Computed values

When ordered In0.625Al0.375N [Cm, #8] is calculated with PET-OMAD-S (machine-learned potential), the volume of the unit cell (32 atoms) is 429.8 Å³.

We ran rVV10 on 2H-vanadium diselenide and found that its volume of the unit cell (Z = 2) is 126.5 Å³.

When Li2MgPb [Fm-3m, #225] is calculated with DFT (LDA), the volume of the unit cell is 297.2 Å³ and the number of atoms in the cell is 16.

When CrF2 [P21/c] is calculated with DFT-r2SCAN, the volume of the unit cell (6 atoms) is 78.18 Å³.

We ran MACE-MPA-0 (machine-learned potential) on AuNiO2 [P63/mmc, #194] and found that its volume of the unit cell (8 atoms) is 95.15 Å³.

We ran MS2 on marcasite-type iron diselenide and found that its volume of the unit cell (6 atoms) is 98.46 Å³.

When TiS2 [P-3m1] is calculated with r2SCAN+rVV10, the volume of the unit cell (Z = 1) is 57.82 Å³ and the volume per atom is 19.27 Å³.

We ran DFT-PBEsol on NdScSb [I4/mmm, #139] and found that its volume of the unit cell is 320.2 Å³, its number of formula units Z is 4 and its volume per atom is 26.69 Å³.

We ran DFT-PBEsol on Co3Cu4Pt [P3m1, #156] and found that its volume of the unit cell (8 atoms) is 93.50 Å³.

We ran PET-OMat-S (machine-learned potential) on CsCl-type BaO [Pm-3m] and found that its volume of the unit cell (2 atoms) is 38.37 Å³.

We ran DFT-PBE on SnSi5C3Ge3 [P3m1] and found that its volume of the unit cell (12 atoms) is 201.9 Å³.

When VPdSi2 [P4/mmm, #123] is calculated with SG4, the volume of the unit cell (4 atoms) is 52.28 Å³.

We ran DFT-PBEsol on Fe3CoB4 [Pm, #6] and found that its volume of the unit cell (Z = 1) is 61.49 Å³ and its volume per atom is 7.686 Å³.

We ran SevenNet-l3i5+D3(BJ) (machine-learned potential) on zirconium silicon telluride [P4/nmm, #129] (remark: doubtful: it relaxed to a cell whose proportions differ from the given one's by over 8%) and found that its volume of the unit cell is 121.7 Å³ and its number of atoms in the cell is 6.

When ε-dititanium nitride is calculated with MACE-MPA-0 (machine-learned potential), the volume of the unit cell is 73.85 Å³ and the number of atoms in the cell is 6.

We ran r2SCAN+D3(BJ)-ATM on TaIrCu [Cmcm, #63] and found that its volume of the unit cell is 180.6 Å³, its number of atoms in the cell is 12 and its volume per atom is 15.05 Å³.

When GeSi2Se6 [Ibam] is calculated with r2SCAN+rVV10, the volume of the unit cell is 1022 Å³ and the number of formula units Z is 4.

We ran DFT-r2SCAN on molybdenum dibromide dioxide [Cm, #8] and found that its volume of the unit cell (10 atoms) is 284.7 Å³ and its volume per atom is 28.47 Å³.

When 3R-tungsten disulphide is calculated with r2SCAN+rVV10, the volume of the unit cell (hexagonal axes) is 163.1 Å³, the number of formula units Z is 3 and the volume per atom is 18.12 Å³.

We ran PBE+D3(BJ) on Cu3In4Sn [P4mm] and found that its volume of the unit cell is 154.8 Å³, its number of atoms in the cell is 8 and its volume per atom is 19.35 Å³.

We ran MACE-MPA-0 (machine-learned potential) on Ga2Al3PAs4 [Imm2, #44] and found that its volume of the unit cell is 459.0 Å³ and its number of formula units Z is 2.

We ran MACE-MPA-0 (machine-learned potential) on ZnGeSe3 [R-3] and found that its volume of the unit cell (hexagonal axes, Z = 6) is 753.9 Å³.

We ran DFT-PBE on TbFe6Al6 [Immm, #71] and found that its volume of the unit cell (26 atoms) is 366.9 Å³ and its volume per atom is 14.11 Å³.

When cubic magnesium silicide is calculated with PET-OMAD-S (machine-learned potential), the volume of the unit cell (12 atoms) is 252.7 Å³.